Simulation summary

Crystal & Symmetry & Theory & Result \\
\hline
KAg₂PS₄ & #121 & DFT-HSE06 & unit cell volume 371.2 Å³; number of formula units Z 2 \\
potassium iodide & #194 & DFT-PBE & unit cell volume (Z = 2) 185.7 Å³ \\
NiCuSn₂ & #164 & DFT-r2SCAN & unit cell volume (4 atoms) 70.83 Å³ \\
ZrMoS₄ & #8 & r²SCAN+D3(BJ) & unit cell volume 236.9 Å³; number of atoms in the cell 12 \\
rock-salt TiB & Fm-3m & MACE-MPA-0 (machine-learned potential) & unit cell volume (8 atoms) 91.03 Å³ \\
CsCoCrF₆ & #12 & r²SCAN+U & unit cell volume 559.1 Å³; number of atoms in the cell 36 \\
Li₂AlIrO₄ & #10 & r²SCAN+SOC & unit cell volume (Z = 1) 71.57 Å³ \\
potassium tetrabromopalladate & #123 & DFT-PBEsol & unit cell volume 231.7 Å³; number of formula units Z 1; volume per atom 33.10 Å³ \\
Sc₂RhPd & #225 & SCAN & unit cell volume (16 atoms) 272.0 Å³; volume per atom 17.00 Å³ \\
Tl₂BaHgSe₄ & #23 & r²SCAN+rVV10 & unit cell volume (16 atoms) 444.8 Å³ \\
Sc5Ni2Te2 & Cmcm & DFT-PBE & unit cell volume (Z = 4) 758.9 Å³; volume per atom 21.08 Å³ \\
Pd2In2Sn & P-3m1 & DFT-r2SCAN & unit cell volume (Z = 1) 101.4 Å³ \\
MgZn₂O₃ & #139 & BLYP+D3(BJ) & unit cell volume 116.9 Å³; number of formula units Z 2 \\
NaSnAs & #156 & PET-MAD-S 1.6 (machine-learned potential) & unit cell volume (3 atoms) 81.50 Å³ \\
Pb₂CdSnTe₄ & #160 & DFT-PBEsol & unit cell volume (hexagonal axes, Z = 3) 748.4 Å³ \\
MgGeO₂ & #62 & SevenNet-0 (machine-learned potential) & unit cell volume (Z = 4) 235.2 Å³; volume per atom 14.70 Å³ \\
RhCo₄ & #87 & DFT-PBEsol & unit cell volume (Z = 2) 111.9 Å³ \\
La₆PtAs₂ & #189 & r²SCAN+rVV10 & unit cell volume 254.4 Å³; number of atoms in the cell 9 \\
RbPbBr3 & R-3c & DFT-PBEsol & unit cell volume (hexagonal axes, 30 atoms) 1145 Å³; volume per atom 38.16 Å³ \\
La₄Al₃ & #191 & DFT-PBEsol & unit cell volume 185.3 Å³; number of formula units Z 1 \\
Mn₇PoO₁₂ & #25 & DFT-r2SCAN & unit cell volume 424.0 Å³; number of atoms in the cell 40; volume per atom 10.60 Å³ \\
YCrO3 & Pnma & r²SCAN+U+rVV10 & unit cell volume (Z = 4) 217.4 Å³ \\
Lu₂Cu₂In & #127 & DFT-r2SCAN & unit cell volume 196.8 Å³; number of atoms in the cell 10; volume per atom 19.68 Å³ \\
BaSr3Mn4O12 & R-3m & DFT-r2SCAN & unit cell volume (hexagonal axes) 668.4 Å³; number of formula units Z 3; volume per atom 11.14 Å³ \\
Pb₂HfTiO₆ & #225 & DFT-PBEsol & unit cell volume (40 atoms) 519.9 Å³ \\
caesium hexafluorohafnate & #164 & DFT-PBEsol & unit cell volume (9 atoms) 173.3 Å³ \\
ZrHfSiO₆ & #3 & PET-MAD-S 1.6 (machine-learned potential) & unit cell volume 185.7 Å³; number of formula units Z 1 \\
TiCuGa₂ & #123 & r²SCAN-L & unit cell volume 57.32 Å³; number of formula units Z 1 \\
Ga₄AlAs₂Sb₃ & #8 & DFT (LDA) & unit cell volume 510.5 Å³; number of formula units Z 2 \\
LiPuF₄ & #88 & r²SCAN+U & unit cell volume (24 atoms) 317.5 Å³; volume per atom 13.23 Å³ \\
C11b moly disilicide & - & revPBE+D3 & unit cell volume 77.04 Å³; number of atoms in the cell 6 \\
PbBi₂O₆ & #162 & LAK & unit cell volume 147.3 Å³; number of formula units Z 1 \\